Calculated properties

Q: What does r2SCAN+U give for Cs2Cu3ThF12 (C2, no. 5)?
A: The volume of the conventional unit cell (36 atoms) is 604.4 Å³ and the volume per atom is 16.79 Å³.

Task: estimate the vdW-DF2 result for HfPtSe4 (P2/m).
Answer: volume of the conventional unit cell (Z = 1) 157.1 Å³ and volume per atom 26.18 Å³

Task: estimate the PET-OMat-S (machine-learned potential) result for FePtNi3 (Cmcm, no. 63).
Answer: volume of the conventional unit cell 241.1 Å³, number of atoms in the cell 20 and volume per atom 12.06 Å³

Q: What does DFT-r2SCAN give for Cs2RbCo(CN)6 (P21/c)?
A: The volume of the conventional unit cell is 714.9 Å³ and the number of formula units Z is 2.